- Th2Zn17-type Y2Fe17N3: r²SCAN Y 4d contribution to N(E_F) in states per eV per Y atom 0.32, Fe 3d contribution to N(E_F) in states per eV per Fe atom 0.34, N 2p contribution to N(E_F) in states per eV per N atom 0.26
- PdTi3Te6 [R-3]: r²SCAN Pd 4d contribution to N(E_F) in states per eV per Pd atom 0.45, Ti 3d contribution to N(E_F) in states per eV per Ti atom 0.86, Te 5s contribution to N(E_F) in states per eV per Te atom 0.016, Te 5p contribution to N(E_F) in states per eV per Te atom 0.24
- Zr4Ti2Ga3C3 [No. 15]: r²SCAN Zr 4d contribution to N(E_F) in states per eV per Zr atom 0.60, Ti 3d contribution to N(E_F) in states per eV per Ti atom 0.60, Ga 4s contribution to N(E_F) in states per eV per Ga atom 0.024, Ga 4p contribution to N(E_F) in states per eV per Ga atom 0.31, C 2p contribution to N(E_F) in states per eV per C atom 0.063
- Ti4Ni15Zn [No. 123]: r²SCAN Ti 3d contribution to N(E_F) in states per eV per Ti atom 0.12, Ni 3d contribution to N(E_F) in states per eV per Ni atom 0.26, Zn 3d contribution to N(E_F) in states per eV per Zn atom 0.010
- MgGa2Sn [No. 123]: r²SCAN Ga 4s contribution to N(E_F) in states per eV per Ga atom 0.13, Ga 4p contribution to N(E_F) in states per eV per Ga atom 0.31, Sn 5s contribution to N(E_F) in states per eV per Sn atom 0.082, Sn 5p contribution to N(E_F) in states per eV per Sn atom 0.38
- Cu3(AsF6)F6 [No. 229]: r²SCAN Cu 3d contribution to N(E_F) in states per eV per Cu atom 1.58, As 4s contribution to N(E_F) in states per eV per As atom 0.002, As 4p contribution to N(E_F) in states per eV per As atom 0.034, F 2p contribution to N(E_F) in states per eV per F atom 0.10
- Ca2Ir2Ga3Sn [No. 8]: r²SCAN Ca 3d contribution to N(E_F) in states per eV per Ca atom 0.30, Ir 5d contribution to N(E_F) in states per eV per Ir atom 0.47, Ga 4s contribution to N(E_F) in states per eV per Ga atom 0.049, Ga 4p contribution to N(E_F) in states per eV per Ga atom 0.40, Sn 5s contribution to N(E_F) in states per eV per Sn atom 0.041, Sn 5p contribution to N(E_F) in states per eV per Sn atom 0.41
- Ti3Ir2Zn2 [No. 65]: r²SCAN Ti 3d contribution to N(E_F) in states per eV per Ti atom 1.04, Ir 5d contribution to N(E_F) in states per eV per Ir atom 0.31, Zn 3d contribution to N(E_F) in states per eV per Zn atom 0.014